Computed values

| Crystal | Symmetry | Method | Result |
|---|---|---|---|
| CoCuNSr2 | P4/mmm | r²SCAN | Sr 4d partial density of states at the Fermi level per eV per Sr atom 0.56; Co 3d partial density of states at the Fermi level per eV per Co atom 0.51; Cu 3d partial density of states at the Fermi level per eV per Cu atom 0.040; N 2p partial density of states at the Fermi level per eV per N atom 0.086 |
| Ag3Mg2Sn | P2/m | r²SCAN | Ag 4d partial density of states at the Fermi level per eV per Ag atom 0.027; Sn 5s partial density of states at the Fermi level per eV per Sn atom 0.066; Sn 5p partial density of states at the Fermi level per eV per Sn atom 0.41 |
| Mo5Nb4Zr | P4/mmm | r²SCAN | Zr 4d partial density of states at the Fermi level per eV per Zr atom 0.65; Nb 4d partial density of states at the Fermi level per eV per Nb atom 0.45; Mo 4d partial density of states at the Fermi level per eV per Mo atom 0.79 |
| PtRuZr6 | I4/mmm | r²SCAN | Zr 4d partial density of states at the Fermi level per eV per Zr atom 0.90; Ru 4d partial density of states at the Fermi level per eV per Ru atom 0.94; Pt 5d partial density of states at the Fermi level per eV per Pt atom 0.48 |
| RbKZn2BiAs | P3m1 | r2SCAN+rVV10 | Zn 3d partial density of states at the Fermi level per eV per Zn atom 0.004; Bi 6s partial density of states at the Fermi level per eV per Bi atom 0.00; Bi 6p partial density of states at the Fermi level per eV per Bi atom 0.19; As 4s partial density of states at the Fermi level per eV per As atom 0.013; As 4p partial density of states at the Fermi level per eV per As atom 0.018 |
| AgRuY4 | F-43m | r²SCAN | Y 4d partial density of states at the Fermi level per eV per Y atom 1.45; Ru 4d partial density of states at the Fermi level per eV per Ru atom 0.45; Ag 4d partial density of states at the Fermi level per eV per Ag atom 0.064 |
| ScNiPdSi3 | I4/mmm | r²SCAN | Sc 3d partial density of states at the Fermi level per eV per Sc atom 0.68; Ni 3d partial density of states at the Fermi level per eV per Ni atom 0.23; Pd 4d partial density of states at the Fermi level per eV per Pd atom 0.55; Si 3p partial density of states at the Fermi level per eV per Si atom 0.27 |
| Pd5Zr | Cmmm | r²SCAN | Zr 4d partial density of states at the Fermi level per eV per Zr atom 0.33; Pd 4d partial density of states at the Fermi level per eV per Pd atom 0.18 |